Compound  Space group  System  Theory  Remark  Result  experiment
InHoS3  R32, #155  -  hybrid DFT (HSE06)  4f levels left out  calculated E_g (direct) 2.32 eV  -
AlGaN2  R-3m, #166  -  DFT-PBEsol  -  modulus of rigidity (Hill average) 179.9 GPa; isotropic Young's modulus in the Voigt–Reuss–Hill (VRH) scheme 435.0 GPa; second-order elastic constant C11 547.3 GPa; second-order elastic constant C12 121.8 GPa; second-order elastic constant C13 77.51 GPa  -
GaCoNi2  I4/mmm, #139  -  DFT (r2SCAN)  -  density ρ 9.11 g cm⁻³; decomposition energy (negative if stable) 65 meV atom⁻¹; E_coh per atom 4.40 eV/atom; density of states at the Fermi energy 0.37 per eV per atom  -
Pb2CaRaF8  P4/mmm, #123  -  DFT (r2SCAN)  -  electronic contribution to the dielectric constant 2.73; lowest optical phonon frequency 51 1/cm; frequency of the highest phonon mode 361 1/cm  -
EuRh2Be3  P6/mmm  -  DFT-PBE  -  density ρ 7.45 g cm⁻³; decomposition energy (negative if stable) 65 meV atom⁻¹; E_coh per atom 4.51 eV/atom; density of states at the Fermi energy 0.60 per eV per atom  -
AlB2N2P  I-4m2, #119  ε_biax = +2.4% in the (001) plane  DFT (r2SCAN)  -  m_e* 0.36 m₀  -
rock-salt BaS  -  -  DFT (r2SCAN)  -  formation enthalpy -2.43 eV/atom  formation enthalpy = -111.2 kcal/mol (291 K)
tetragonal CrRbF3 perovskite  -  -  r2SCAN+U  -  formation enthalpy -2.88 eV/atom  -
ZnMgO2  Pmc21, #26  -  PBE+D3(BJ)  -  calculated bandgap 2.14 eV  Mg0.5Zn0.5O (alloy): band gap = 4.5 eV (film, metastable solid solution)
FeScSb  F-43m, #216  -  DFT (r2SCAN)  -  mean atomic volume 20.3 A^3/atom  -
Cd2SSe  P3m1, #156  (11-20) facet, t_film = 4.2 Å  GLLB-SC  -  calculated bandgap 4.05 eV  -
hexagonal La2O2S  P-3m1, #164  ε_biax = +2.4% in the (0001) plane  HSE06@PBE  -  calculated bandgap 4.47 eV  -